First-principles data

[DFT (r2SCAN)] Pd6B (space group Fddd): imaginary dielectric function ε2 (interband only) at 0.5 eV = 42, imaginary dielectric function ε2 (interband only) at 0.75 eV = 46, imaginary dielectric function ε2 (interband only) at 1 eV = 36, imaginary dielectric function ε2 (interband only) at 1.25 eV = 28, imaginary dielectric function ε2 (interband only) at 1.5 eV = 23, imaginary dielectric function ε2 (interband only) at 2 eV = 17
[DFT (r2SCAN)] InTiY2N (space group P4/mmm): ΔEf = -1.08 eV/atom
[DFT (r2SCAN)] Hf4ZnSnC2 (space group P-6m2): average atomic basin volume of hafnium from Bader analysis = 13.9 Å³, average atomic basin volume of zinc from Bader analysis = 23.6 Å³, average atomic basin volume of tin from Bader analysis = 27.1 Å³, average atomic basin volume of carbon from Bader analysis = 14.0 Å³
[r²SCAN+rVV10] C13H13NO3 (space group P-1): principal component of the electric field gradient at the nitrogen site = -5.58 ×10²¹ V/m², EFG asymmetry parameter η at the N site = 0.06, absolute value of the nuclear quadrupole coupling constant of nitrogen = 2.76 MHz, highest NQR transition frequency for N = 2.11 MHz